DFT results

At the r2SCAN+rVV10 and r2SCAN level, WMo2S6 (P3m1) shows a hole Fröhlich parameter αh of 0.008, a hole polaron binding energy of 0.39 meV, a hole polaron effective mass of 0.82 m_e and a mean polar LO phonon energy of 48 meV.
According to DFT (r2SCAN), Al2FeZr (#11) has a number of electrons in occupied 4d states per Zr atom of 3.1, an occupied Zr 4d band center relative to the Fermi level of -2.04 eV, a number of electrons in occupied 3d states per Fe atom of 6.8, an occupied Fe 3d band center relative to the Fermi level of -2.33 eV, a number of electrons in occupied 3p states per Al atom of 2.4 and an occupied Al 3p band center relative to the Fermi level of -3.04 eV.
At the DFT (r2SCAN) level, NiP3Sr2Zn2 (#194) shows a principal EFG component Vzz at the Sr site of -3.27 ×10²¹ V/m², a strontium electric field gradient (EFG) asymmetry parameter of 0.00, an absolute value of the nuclear quadrupole coupling constant of strontium of 24.1 MHz, a highest Sr NQR frequency of 4.01 MHz, a principal EFG component Vzz at the Zn site of 2.15 ×10²¹ V/m² and a zinc electric field gradient (EFG) asymmetry parameter of 0.00.
According to r2SCAN+rVV10, Br2GdO2Sb (#99) has an energy above the convex hull of 24 meV atom⁻¹, an atomisation energy per atom of 4.79 eV atom⁻¹, a ρ of 6.65 g/cm³ and a formation energy per atom including spin-orbit coupling of -2.157 eV atom⁻¹.
According to DFT (r2SCAN), Ba8GaIn2 (#12) has an enthalpy of formation of -0.34 eV atom⁻¹.
At the hybrid DFT (HSE06) level, FeTaO4 (I-4m2) shows a unit cell dimension a of 5.449 Å, a unit-cell edge length b of 5.449 Å, a c-axis lattice parameter of 9.958 Å, a ρ of 6.758 g/cm³, a mean nearest-neighbour (NN) spacing of 1.974 Å and a shortest Ta–neighbor distance in the first coordination shell of 1.963 Å.
According to DFT (r2SCAN), the (1 0 0) surface of BIr2 (#11) has a surface energy of 2.27 J/m2.
At the r2SCAN+rVV10 level, AgCd2AlSe4 (I-42m) shows a valence-band hole effective mass within the ab plane of 1.4 m_e and a m*h,∥c of 1.2 m_e.
At the DFT (r2SCAN) level, Al2MnS5V (#6) shows a net magnetization of 0.00 μB/atom.
According to rMS-RPBEl, BiLu2O2 (#139) has an average DOS within approximately ±0.2 eV of the Fermi level of 0.105 states/eV per atom.
At the DFT (r2SCAN) level, Al3As2CuSe2 (#115) shows a max. principal κL (300 K, BTE, r2SCAN) of 12.56 W/m·K.
At the hybrid DFT (HSE06) level, a neutral Sr-on-In antisite in SrInBi2 (P4/mmm) (32-atom cell) shows an average DOS within approximately ±0.4 eV of the Fermi level of 0.391 states/eV per atom.